* Eu2RhSi (europium rhodium silicide) [Amm2]: PBE conventional cell volume 198.4 Å³, number of formula units Z 2
* YAlGa6N8 (yttrium aluminum gallium nitride) [C2/m]: r²SCAN unit cell volume (Z = 2) 320.6 Å³